WSnPtS6 [Cm, No. 8] by BEEF-vdW -> conventional cell volume (Z = 2) 417.0 Å³